Calculated properties

Crystal, Symmetry, Theory, Result
BaMgZnSn2, "P4/nmm, tetragonal", r²SCAN+rVV10, cell volume (Z = 2) 268.9 Å³
PdAl, "R-3m, rhombohedral", TM, "cell volume V (hexagonal axes, Z = 3) 84.57 Å³; volume per atom 14.09 Å³"
TiWO5, "Pmn2_1, orthorhombic", MACE-MPA-0 (machine-learned potential), unit-cell volume 192.0 Å³; number of atoms in the cell 14; volume per atom 13.71 Å³
CsYIn2Cl6, "R3, rhombohedral", HISS, volume of the unit cell (hexagonal axes) 1108 Å³; number of atoms in the cell 30
PdAg8, "I4/mmm, tetragonal", DFT (PBEsol), unit cell volume 294.6 Å³; number of atoms in the cell 18; volume per atom 16.36 Å³
La6(NH2)2As5, P21/c, r²SCAN+D4, cell volume V (Z = 2) 751.1 Å³
Sr2N3H, "Cc, monoclinic", hybrid DFT (HSE06), unit cell volume (24 atoms) 354.2 Å³; volume per atom 14.76 Å³
Y3Co6Sn5, "Immm, orthorhombic", DFT (r2SCAN), volume of the unit cell (28 atoms) 532.6 Å³; volume per atom 19.02 Å³
CsB4O6, "P2_1/c, monoclinic", DFT (r2SCAN), cell volume (44 atoms) 609.0 Å³
SrH2, "Fm-3m, cubic", PET-OMAD-S (machine-learned potential), unit cell volume 193.6 Å³; number of atoms in the cell 12; volume per atom 16.14 Å³
MgZn2Se3, P3m1, DFT (PBEsol), unit cell volume 141.8 Å³; number of atoms in the cell 6
TaW3Mo3Al, R3, DFT (r2SCAN), "volume of the conventional unit cell (hexagonal axes, 24 atoms) 382.9 Å³; volume per atom 15.95 Å³"
Cs, Fm-3m, rVV10, unit cell volume (4 atoms) 405.2 Å³
CuGaS2, "P6_3/mmc, hexagonal", DFT (PBE), unit cell volume 160.4 Å³; number of atoms in the cell 8
B2 RuGa, "Pm-3m, cubic", rVV10, volume of the unit cell (Z = 1) 28.19 Å³
Nb2Ru3Co, R-3m, MACE-MPA-0 (machine-learned potential), "conventional cell volume (hexagonal axes, 18 atoms) 265.9 Å³; volume per atom 14.77 Å³"
Cu2Si, "Immm, orthorhombic", DFT (r2SCAN), volume of the conventional unit cell 71.65 Å³; number of atoms in the cell 6
IrCo3Ag, "R3m, rhombohedral", DFT (r2SCAN), "conventional cell volume (hexagonal axes, Z = 3) 196.6 Å³"
KMn2FeO6, "Cmcm, orthorhombic", r²SCAN+U, unit cell volume (Z = 4) 561.6 Å³
CaPt2ZnSi, P4/nmm, hybrid DFT (HSE06), unit cell volume 179.8 Å³; number of formula units Z 2
KNaSnF6, "P312, trigonal", MS1, volume of the unit cell 158.9 Å³; number of atoms in the cell 9
Ti2CoCuAl4, "R-3m, rhombohedral", SevenNet-0 (machine-learned potential), unit cell volume (hexagonal axes) 346.1 Å³; number of atoms in the cell 24; volume per atom 14.42 Å³
NaGaTe2, "P3m1, trigonal", r²SCAN+rVV10, unit cell volume (4 atoms) 124.8 Å³
In2Al2GaP4As, "Imm2, orthorhombic", DFT (PBEsol), conventional cell volume (20 atoms) 453.3 Å³; volume per atom 22.66 Å³